Compound, Symmetry, System, Theory, Remark, Result, lab value
AgLaSrTe2S, #63, -, r²SCAN+rVV10, -, "Pugh's ratio B/G 1.77; speed of sound (longitudinal) 3.73 km/s; shear-wave speed c_s 2.12 km/s; average sound velocity 2.35 km/s; characteristic Debye temperature Θ 227 K; κ_ph,min 0.47 W m-1 K-1", -
PtW4Ta5(110) surface, #123, 9.1 Å film, r²SCAN+SOC, doubtful: it includes the strain energy of another functional's geometry, surface energy 2.86 J/m2, -
ordered In0.75Ga0.25Sb, #166, -, HSE06, -, DOS near E_F (about ±0.2 eV) 0.525 states/eV per atom, -
AgO, P42/mmc, -, r2SCAN, -, (ρλ)_max (worst transport axis) 22.0 ×10⁻¹⁶ Ω m², -
Mo solute in Ag at 850 K, -, -, r2SCAN, -, GB segregation free energy -0.052 eV; ΔE_seg (deepest site) -0.066 eV; lattice volume expansion per solute atom 1.727 Å^3, -
Cu2Na2TeO6, #12, -, r2SCAN, -, "∂E_g/∂p 2.6 meV/GPa; calculated slope of E_g versus the natural logarithm of volume -0.18 eV; calculated derivative of the smallest direct gap with respect to ln V 0.56 eV; normalized volume derivative of the magnetic moment, (V/M)(dM/dV) -0.02; bulk modulus B 68.9 GPa", -
InAuS2, #194, -, r2SCAN, -, calculated lowest direct energy gap with spin–orbit effects 1.38 eV, -
TaW3Mo4, Pmmm, -0.75% biaxial strain in the (100) plane, HISS, doubtful, E_strain 3.610 meV per atom, -
CuNiZrSc, #38, -, r2SCAN, -, electric field gradient V_zz at Cu 6.06 ×10²¹ V/m²; asymmetry parameter of the electric field gradient at Cu 0.28; magnitude of C_Q(Cu) 32.2 MHz; frequency of the uppermost Cu NQR line 16.3 MHz, -
C7H4S3, #15, -, r²SCAN+rVV10, -, formation enthalpy 0.08 eV atom⁻¹, -
RhSc2Lu4O12, #1, -, r²SCAN+rVV10, doubtful: it includes the strain energy of another functional's geometry, formation enthalpy -3.22 eV atom⁻¹, -
ordered In0.6Al0.4P, #119, -, PET-OMat-S (machine-learned potential), -, bulk modulus B 68 GPa, -
BiIn3Ag, #11, -, r²SCAN+rVV10, -, (ρλ)_max (worst transport axis) 20.5 ×10⁻¹⁶ Ω m², -
InSiS3, P-31m, -, r²SCAN+rVV10, -, energy of exfoliation 16.8 meV/Å², -
CrTe, #129, -, "r²SCAN with spin-orbit coupling, self-consistent", -, MCA constant K from self-consistent r2SCAN calculations 5.74 MJ/m³; magnetocrystalline anisotropy energy per magnetic site in r2SCAN with self-consistent spin-orbit coupling 1.861 meV, -
YLaPS, #160, -, r2SCAN, -, C11 152 GPa; C12 44.0 GPa; C13 61.2 GPa; C33 133 GPa; C44 69.8 GPa; C14 22.0 GPa, -
MoAu5, P-62m, +2% biaxial strain in the (0001) plane, r2SCAN, -, strain along the (0001) plane normal -1.917 %, -
In3Pt2Ca, #224, -, r2SCAN, -, formation enthalpy -0.70 eV atom⁻¹, -
AgWP2O8, #12, -, r²SCAN+U, -, electron band mass 2.40 m_e, -
TaS4At, #2, -, r²SCAN+rVV10, -, electric field gradient V_zz at Ta 10.0 ×10²¹ V/m²; magnitude of C_Q(Ta) 768 MHz; frequency of the uppermost Ta NQR line 164 MHz; electric field gradient V_zz at At 153 ×10²¹ V/m², -
RhV2, #227, on the lattice of Fe2Rh, PBEsol, -, softest optical mode frequency at q = 0 (negative if unstable) 166.5 1/cm, -
MgSrP3O2N5, #14, strontium-site vacancy, r²SCAN with HSE06 band edges, -, "zero-phonon transition energy for electron capture by the q = -1 defect 4.07 eV; lattice relaxation energy for electron capture by the -1 charge state 0.82 eV; average phonon energy ⟨ħω⟩ for electron trapping at a defect of charge -1 104 meV; Huang–Rhys factor S (lower bound, electron capture, q = -1) 7.9; classical ΔE_b for nonradiative electron capture at charge -1 3.18 eV; E_em (radiative e⁻ capture, initial charge -1) 3.24 eV", -
Pd8InAl2, C2/m, -, r2SCAN, -, unscreened free-electron (Drude) plasma energy 5.46 eV; minimum unscreened plasma energy over polarizations 5.11 eV; −Re(ε)/Im(ε) at a wavelength of 633 nm 0.48; absorptance averaged over the solar spectrum in the opaque limit 34 %; T_lum (film thickness 10 nm) 29 %; width of the hyperbolic region 0.00 eV, -
CoMgTeO6, #163, -, HSE06, -, high-frequency relative permittivity 4.79; optical refractive index 2.19; birefringence 0.482; below-gap reflectance 0.139; electronic polarizability volume 12.6 Å³ per formula unit, -
Mo8Ta, #139, -, r²SCAN+D3(BJ)-ATM, -, formation enthalpy -0.06 eV atom⁻¹, -
YMnRhSi2, I-4m2, -, r2SCAN, -, bulk modulus B 135 GPa, -
GaAu5Mg2, #55, -, r2SCAN, -, Fermi-level DOS projected onto Au 5d orbitals (per eV per Au atom) 0.068; Fermi-level DOS projected onto Ga 4s orbitals (per eV per Ga atom) 0.12; Fermi-level DOS projected onto Ga 4p orbitals (per eV per Ga atom) 0.34, -
Ba2CoF6, P-1, -, r²SCAN+U, -, Curie point 38 K; T_ord (mean field) 92 K; Weiss temperature -93 K; total magnon bandwidth W_mag 16 meV, -
ordered Cd0.75Zn0.25Se, #215, "zinc-site vacancy, in the growth that favours it most", r²SCAN+rVV10 with HSE06 band edges, -, "E_f(q = +4, E_F = E_VBM) 2.34 eV; E_f(q = +3, E_F = E_VBM) 1.85 eV; E_f(q = +2, E_F = E_VBM) 1.61 eV; E_f(q = 0, E_F = E_VBM) 2.37 eV; E_f(q = -1, E_F = E_VBM) 2.54 eV; E_f(q = -2, E_F = E_VBM) 3.38 eV", -
BiFe2PaO8, I-4m2, -, r²SCAN+U, -, mean atoms-in-molecules (AIM) basin volume for Bi 12.7 Å^3; mean atoms-in-molecules (AIM) basin volume for Fe 9.9 Å^3; mean atoms-in-molecules (AIM) basin volume for Pa 14.7 Å^3; mean atoms-in-molecules (AIM) basin volume for O 13.9 Å^3, -
Zn5Tm, #194, -, r2SCAN, -, Fermi-level density of states 0.24 per eV per atom, -
orthorhombic Sb2Se3, #62, -, HSEsol, -, calculated band gap 1.38 eV, band gap = 1.18 eV (298 K)